DFT results

Ti$_{5}$Ir [P4/mmm, tetragonal]
functional: PET-OMat-S (machine-learned potential)
cell volume V (Z = 1): 99.05 Å³

Ga$_{7}$P$_{2}$As$_{3}$Sb$_{2}$ [R3m, rhombohedral]
functional: HSE06 hybrid DFT
cell volume V (hexagonal axes, 42 atoms): 1000 Å³
volume per atom: 23.82 Å³

HfTiIr$_{2}$As$_{2}$ [Pm, monoclinic]
functional: r2SCAN meta-GGA
cell volume V: 432.2 Å³
number of atoms in the cell: 24
volume per atom: 18.01 Å³

Th$_{3}$PaC$_{4}$ [C2/m, monoclinic]
functional: GGA-PBEsol
cell volume V: 285.8 Å³
number of atoms in the cell: 16

Mg$_{2}$Al$_{2}$O$_{5}$ [C2/m, monoclinic]
functional: r2SCAN meta-GGA
cell volume V (144 atoms): 1352 Å³
volume per atom: 9.390 Å³

rock-salt CaO [Fm-3m]
functional: DFT-LDA
cell volume V (Z = 4): 104.8 Å³

BiNb$_{18}$Sb$_{10}$Te$_{31}$ [P3m1, trigonal]
functional: r2SCAN+rVV10
cell volume V: 1442 Å³
number of atoms in the cell: 60

Ca$_{3}$HfTiO$_{7}$ [I4mm, tetragonal]
functional: MACE-MPA-0 (machine-learned potential)
cell volume V: 319.1 Å³
number of formula units Z: 2
volume per atom: 13.30 Å³

tetragonal SrSnO3 [I4/mcm]
functional: SevenNet-l3i5 (machine-learned potential)
cell volume V (Z = 4): 275.3 Å³

SnGeSi5C3 [Cm]
functional: r2SCAN meta-GGA
cell volume V: 303.3 Å³
number of formula units Z: 2

Li2AuTl [F-43m]
functional: PW91
cell volume V: 295.8 Å³
number of formula units Z: 4
volume per atom: 18.49 Å³

V2TaNbC4 [P2/m]
functional: GGA-PBEsol
cell volume V: 79.18 Å³
number of atoms in the cell: 8

G-La$_{2}$Si$_{2}$O$_{7}$
functional: HSE06 hybrid DFT
cell volume V: 634.0 Å³
number of formula units Z: 4

Mg$_{3}$CdTi$_{4}$N$_{8}$ [P1, triclinic]
functional: r2SCAN meta-GGA
cell volume V: 204.3 Å³
number of formula units Z: 1

Ga5AlAs6 [Cm]
functional: MACE-MPA-0+D3(BJ) (machine-learned potential)
cell volume V (24 atoms): 548.0 Å³

TbRhO3 [Pnma]
functional: r2SCAN meta-GGA
cell volume V (Z = 4): 229.2 Å³
volume per atom: 11.46 Å³

TlSbO3 [R-3]
functional: GGA-PBEsol
cell volume V (hexagonal axes): 532.9 Å³
number of atoms in the cell: 30

A15 Nb$_{3}$Sb
functional: GGA-PBE
cell volume V: 148.6 Å³
number of formula units Z: 2

ScAgC$_{2}$ [P4/nmm, tetragonal]
functional: GGA-PBE
cell volume V: 104.0 Å³
number of atoms in the cell: 8

SnO$_{2}$ [P3$_{2}$21, trigonal]
functional: HSEsol
cell volume V (Z = 3): 154.5 Å³

Zr$_{2}$O$_{3}$ [P-4m2, tetragonal]
functional: r2SCAN meta-GGA
cell volume V (5 atoms): 56.35 Å³

LiCa$_{2}$PdH$_{6}$ [P4/mmm, tetragonal]
functional: r2SCAN meta-GGA
cell volume V (10 atoms): 99.80 Å³

Sc4FeGa3 [P4/mmm]
functional: MACE-MPA-0 (machine-learned potential)
cell volume V (Z = 1): 144.0 Å³

Ba$_{3}$NiRu$_{2}$Ir$_{3}$As$_{6}$ [F222, orthorhombic]
functional: GGA-PBEsol
cell volume V (Z = 4): 1237 Å³